At the r²SCAN+rVV10 with HSE06 band edges level, nitrogen substituting for selenium in Tl2GeSe3 (space group P-1) (2i site, fractional coordinates 0.22, 0.97, 0.49, growth regime where this defect forms most readily) (remark: further charges may be stable) shows an energy of formation for net charge 0 with the electron chemical potential at the VBM of 3.02 eV and an energy of formation for net charge -1 with the electron chemical potential at the VBM of 3.11 eV. According to r²SCAN+rVV10 with HSE06 band edges, samarium substituting for cadmium in cadmium zinc telluride (Cd2ZnTe3) (space group Cc) (at (0, 0.08, 0) on Wyckoff site 4a, growth optimized to form this defect) has an energy of formation for net charge +1 with the electron chemical potential at the VBM of 0.42 eV, an energy of formation for net charge 0 with the electron chemical potential at the VBM of 2.17 eV and an energy of formation for net charge -1 with the electron chemical potential at the VBM of 4.24 eV. According to r²SCAN with HSE06 band edges, nitrogen substituting for oxygen in bodieite (Bi2(SO4)(TeO3)2) (8f site at (0.2, 0.39, 0.01), most favorable growth conditions for the defect) (remark: further charges may be stable) has an energy of formation for net charge +3 with the electron chemical potential at the VBM of -1.45 eV, an energy of formation for net charge +2 with the electron chemical potential at the VBM of 0.35 eV, an energy of formation for net charge +1 with the electron chemical potential at the VBM of 2.23 eV, an energy of formation for net charge 0 with the electron chemical potential at the VBM of 3.91 eV and an energy of formation for net charge -1 with the electron chemical potential at the VBM of 5.41 eV. According to r²SCAN+rVV10 with HSE06 band edges, vanadium substituting for cadmium in Cd3Te2Se (space group Cc) (at (0, 0.08, 0) on Wyckoff site 4a, growth optimized to form this defect) has an energy of formation for net charge +1 with the electron chemical potential at the VBM of 0.47 eV, an energy of formation for net charge 0 with the electron chemical potential at the VBM of 1.38 eV and an energy of formation for net charge -1 with the electron chemical potential at the VBM of 3.72 eV. According to r²SCAN+rVV10 with HSE06 band edges, fluorine substituting for sulfur in 1T-hafnium disulfide (defect formation energy minimized over growth conditions) (remark: further charges may be stable) has an energy of formation for net charge +1 with the electron chemical potential at the VBM of -0.66 eV and an energy of formation for net charge 0 with the electron chemical potential at the VBM of 1.18 eV. According to r²SCAN with HSE06 band edges, germanium substituting for arsenic in Ti2Rh2SbAs (space group Pm) (at (0.25, 0, 0.24) on Wyckoff site 1a, growth optimized to form this defect) has an energy of formation for net charge 0 with the electron chemical potential at the VBM of 0.49 eV and an energy of formation for net charge -1 with the electron chemical potential at the VBM of 0.50 eV. According to r²SCAN with HSE06 band edges, Mn on In's site in Bi3In5S12 (space group C2/m) (site 4i at 0.4 0 0.01, in the growth that favours it most) has an energy of formation for net charge +5 with the electron chemical potential at the VBM of -3.65 eV, an energy of formation for net charge +4 with the electron chemical potential at the VBM of -2.83 eV and an energy of formation for net charge +3 with the electron chemical potential at the VBM of -1.90 eV. At the r²SCAN with HSE06 band edges level, a germanium antisite on the lithium site in lithium orthogermanate (Li4GeO4) (space group Cmcm) (8e site, x = 0.16, y = 0, z = 0, in the growth limit that most favours the defect) (remark: further charges may be stable) shows an energy of formation for net charge +3 with the electron chemical potential at the VBM of -5.29 eV, an energy of formation for net charge +2 with the electron chemical potential at the VBM of -2.69 eV, an energy of formation for net charge +1 with the electron chemical potential at the VBM of -0.38 eV, an energy of formation for net charge 0 with the electron chemical potential at the VBM of 4.53 eV and an energy of formation for net charge -1 with the electron chemical potential at the VBM of 9.65 eV. At the r²SCAN with HSE06 band edges level, Fe on Ga's site in GaPSeS3 (space group P1) (in the growth that favours it most) (remark: further charges may be stable) shows an energy of formation for net charge +2 with the electron chemical potential at the VBM of 0.84 eV, an energy of formation for net charge +1 with the electron chemical potential at the VBM of 0.16 eV, an energy of formation for net charge 0 with the electron chemical potential at the VBM of 0.37 eV and an energy of formation for net charge -1 with the electron chemical potential at the VBM of 1.84 eV. At the r²SCAN with HSE06 band edges level, interstitial Hf in Hf2(CN2)N2 (space group P-3m1) (in equilibrium with the phases into which the crystal would decompose) shows an energy of formation for net charge -2 with the electron chemical potential at the VBM of 13.03 eV, an energy of formation for net charge -3 with the electron chemical potential at the VBM of 16.50 eV and an energy of formation for net charge -4 with the electron chemical potential at the VBM of 20.78 eV. According to r²SCAN+rVV10 with HSE06 band edges, boron substituting for silicon in orthorhombic antiperovskite Sr3SiO (defect formation energy minimized over growth conditions) has an energy of formation for net charge +1 with the electron chemical potential at the VBM of 2.41 eV, an energy of formation for net charge 0 with the electron chemical potential at the VBM of 2.46 eV and an energy of formation for net charge -1 with the electron chemical potential at the VBM of 2.83 eV. According to r²SCAN with HSE06 band edges, chlorine substituting for oxygen in sodium tantalum oxide (NaTa3O8) (space group Ibam) (8j site at (0.01, 0.83, 0), most favorable growth conditions for the defect) (remark: further charges may be stable) has an energy of formation for net charge +1 with the electron chemical potential at the VBM of -2.12 eV.